We ran HSE06 on the (H_i–V_Hf) defect complex in o-HfO2 (Pca2_1) and found that its net spin moment (charge -1) is 0 μB and its net spin moment (charge -3) is 0 μB.

We ran PBEsol on a (11-20)-oriented surface of SrOs2O6 (P-31m) (10.6 Å thick film) (remark: doubtful: the cells may differ in a second way, such as a distortion that only some of them made, so their differences needn't come from the stated change) and found that its surface ionization energy is 4.76 eV.

We ran r²SCAN on rocksalt HoTe (remark: 4f moments left out) and found that its magnetic moment is 0.00 μB per atom.

When TlGaCl6 (C2) is calculated with GW (G0W0@HSE06), the computed smallest direct gap is 5.013 eV and the median energy of the optical transitions is 11.00 eV.

When YNi2Ge2 (P4/nmm) is calculated with r²SCAN, the absorption of a small sphere in water (400 to 700 nm) is 22 μm²/μm³ and the absorption of a small sphere in water (700 to 1350 nm) is 6.6 μm²/μm³.

When B4AsP3 (P-43m) is calculated with PET-OMat-S (machine-learned potential), the formation energy is -0.30 eV per atom.

We ran r2SCAN+rVV10 on a cubic LaZn(110)/WC-type ZrTe(10-11) junction and found that its shortest distance across is 2.85 Å and its contact potential is -0.10 eV.

When Cs2TaSI5 (I4mm) is calculated with rMS-RPBEl (remark: doubtful), the electron effective mass is 1.67 electron masses.

We ran r²SCAN on NiRh3Zn4 (P4/mmm) and found that its formation energy is -0.40 eV per atom.

We ran r2SCAN+rVV10 on GdIBr2 (C2/m) and found that its largest atomic moment is 6.97 μB, its magnetisation is 0.00 T and its lead of parallel spins over the best other order is -2 meV per magnetic atom.

We ran r2SCAN+rVV10 on FrCuPuS3 (Cmcm) and found that its effective density of valence states at 300 K is 1e+20 per cm³, its distance to the next valence band of its spin is 0.20 eV and its distance to the valence top of the other spin is 0.39 eV.

We ran r²SCAN on SrRuRhB2 (I-4m2) and found that its absorption of a small sphere in water (400 to 700 nm) is 13 μm²/μm³ and its absorption of a small sphere in water (700 to 1350 nm) is 7.4 μm²/μm³.